| Compound | Space group | Theory | Result |
|---|---|---|---|
| RbYS2 | P63/mmc | PBEsol | unit cell volume 211.0 Å³; number of formula units Z 2 |
| Ti3Ir2RhIn3 | P-62m | HSE06 | unit cell volume 150.6 Å³; number of atoms in the cell 9 |
| orthorhombic Ba2SmInSe5 | Cmc2_1, no. 36 | PBEsol | unit cell volume (Z = 4) 1055 Å³ |
| tetragonal AuZn4 | I4/mmm, no. 139 | PBEsol | unit cell volume 147.8 Å³; number of atoms in the cell 10 |